{"formula": "CuO4W", "sg": "P-1", "case": "at 600 K", "xc": "r2SCAN meta-GGA", "κ_L ∥ a (within one 100 nm grain) [W/mK]": 2.0, "κ_L ∥ b (within one 100 nm grain) [W/mK]": 1.8, "κ_L ∥ c (within one 100 nm grain) [W/mK]": 2.2}
{"formula": "AuSiAs", "sg": "C2", "case": "at 300 K", "xc": "r2SCAN meta-GGA", "κ_L ∥ a (within one 100 nm grain) [W/mK]": 7.1, "κ_L ∥ b (within one 100 nm grain) [W/mK]": 11, "κ_L ∥ c (within one 100 nm grain) [W/mK]": 12}
{"formula": "ClMnO6Se2Sm", "sg": "P-1", "case": "at 300 K", "xc": "r²SCAN+U", "κ_L ∥ a (within one 100 nm grain) [W/mK]": 1.4, "κ_L ∥ b (within one 100 nm grain) [W/mK]": 1.2, "κ_L ∥ c (within one 100 nm grain) [W/mK]": 1.3}
{"formula": "CuO3Ta", "sg": "C2/m", "case": "at 600 K", "xc": "r2SCAN meta-GGA", "κ_L ∥ a (within one 100 nm grain) [W/mK]": 1.5, "κ_L ∥ b (within one 100 nm grain) [W/mK]": 1.2, "κ_L ∥ c (within one 100 nm grain) [W/mK]": 1.4}
{"formula": "AgAlF6Ni", "sg": "P-31c", "case": "at 600 K", "xc": "r²SCAN+U", "κ_L ∥ a (within one 100 nm grain) [W/mK]": 1.6, "κ_L ∥ b (within one 100 nm grain) [W/mK]": 1.6, "κ_L ∥ c (within one 100 nm grain) [W/mK]": 0.61}
{"formula": "LiNdP4O12", "sg": "C2/c", "case": "at 300 K", "xc": "r2SCAN meta-GGA", "κ_L ∥ a (within one 100 nm grain) [W/mK]": 2.3, "κ_L ∥ b (within one 100 nm grain) [W/mK]": 2.5, "κ_L ∥ c (within one 100 nm grain) [W/mK]": 2.0}
{"formula": "CrIn3O6", "sg": "R-3", "case": "at 300 K", "xc": "r²SCAN+U", "κ_L ∥ a (within one 100 nm grain) [W/mK]": 6.6, "κ_L ∥ b (within one 100 nm grain) [W/mK]": 6.6, "κ_L ∥ c (within one 100 nm grain) [W/mK]": 5.3}
{"formula": "Cl8CoMg3", "sg": "R-3m", "case": "at 600 K", "xc": "r²SCAN+U+rVV10", "κ_L ∥ a (within one 100 nm grain) [W/mK]": 2.9, "κ_L ∥ b (within one 100 nm grain) [W/mK]": 2.9, "κ_L ∥ c (within one 100 nm grain) [W/mK]": 0.52}
{"formula": "scheelite F4LiY", "case": "at 300 K", "xc": "r2SCAN meta-GGA", "κ_L ∥ a (within one 100 nm grain) [W/mK]": 3.6, "κ_L ∥ b (within one 100 nm grain) [W/mK]": 3.6, "κ_L ∥ c (within one 100 nm grain) [W/mK]": 4.8}
{"formula": "AsBeGeP", "sg": "Cc", "case": "at 600 K", "xc": "r2SCAN meta-GGA", "κ_L ∥ a (within one 100 nm grain) [W/mK]": 9.1, "κ_L ∥ b (within one 100 nm grain) [W/mK]": 8.4, "κ_L ∥ c (within one 100 nm grain) [W/mK]": 9.4}
{"formula": "Ba4P4Sn", "sg": "P42/nmc", "case": "at 600 K", "xc": "r²SCAN+rVV10", "κ_L ∥ a (within one 100 nm grain) [W/mK]": 0.68, "κ_L ∥ b (within one 100 nm grain) [W/mK]": 0.68, "κ_L ∥ c (within one 100 nm grain) [W/mK]": 0.63}
{"formula": "CsMnGa2(PO4)3·2H2O", "sg": "C2/c", "case": "at 300 K", "xc": "r²SCAN+U", "κ_L ∥ a (within one 100 nm grain) [W/mK]": 1.5, "κ_L ∥ b (within one 100 nm grain) [W/mK]": 1.4, "κ_L ∥ c (within one 100 nm grain) [W/mK]": 1.6}
{"formula": "O4TaV", "sg": "C2/m", "case": "at 300 K", "xc": "r²SCAN+U", "κ_L ∥ a (within one 100 nm grain) [W/mK]": 6.1, "κ_L ∥ b (within one 100 nm grain) [W/mK]": 13, "κ_L ∥ c (within one 100 nm grain) [W/mK]": 5.8}
{"formula": "Ba2La2NiTe2O12", "sg": "R-3", "case": "at 600 K", "xc": "r²SCAN+U", "κ_L ∥ a (within one 100 nm grain) [W/mK]": 1.5, "κ_L ∥ b (within one 100 nm grain) [W/mK]": 1.5, "κ_L ∥ c (within one 100 nm grain) [W/mK]": 1.2}
{"formula": "orthorhombic C2Cr3", "case": "at 300 K", "xc": "r2SCAN meta-GGA", "remark": "metallic, and in good metals electrons carry most of the heat; the lattice part leaves out scattering by electrons, so may be too high", "κ_L ∥ a (within one 100 nm grain) [W/mK]": 8.1, "κ_L ∥ b (within one 100 nm grain) [W/mK]": 18, "κ_L ∥ c (within one 100 nm grain) [W/mK]": 6.9}
{"formula": "Cs2Ge3O9Sn", "sg": "P63/m", "case": "at 300 K", "xc": "r2SCAN meta-GGA", "κ_L ∥ a (within one 100 nm grain) [W/mK]": 1.3, "κ_L ∥ b (within one 100 nm grain) [W/mK]": 1.3, "κ_L ∥ c (within one 100 nm grain) [W/mK]": 1.9}